Sr3Bi2 [R-3c] was studied in PBEsol, where its unit cell volume (hexagonal axes, 30 atoms) equals 1343 Å³.

Within MACE-MPA-0 (machine-learned potential), β-Sn [I41/amd] is found to have a unit-cell volume of 113.7 Å³ and a number of atoms in the cell of 4.

Within r²SCAN+rVV10, C$_{15}$H$_{11}$Br$_2$MnN$_3$ [C2/c, no. 15] is found to have a cell volume V (Z = 4) of 1434 Å³.

Ag2In2GeSe6 [Cc] was studied in r2SCAN, where its cell volume (Z = 4) equals 1181 Å³.

Within PET-OMat-S (machine-learned potential), RbPN2 [Fd-3m] is found to have a volume of the unit cell of 429.7 Å³ and a number of atoms in the cell of 32.

NbNBr [P3m1, no. 156] was studied in PBE+D3(BJ), where its cell volume V equals 205.5 Å³ and its number of atoms in the cell equals 12.

YSeO$_3$F [P2$_1$/c, no. 14] was studied in HSE06, where its unit cell volume equals 327.3 Å³, its number of formula units Z equals 4 and its volume per atom equals 13.64 Å³.

Within r2SCAN, SrRu$_2$GeN [Cmcm, no. 63] is found to have a cell volume V (Z = 4) of 324.8 Å³.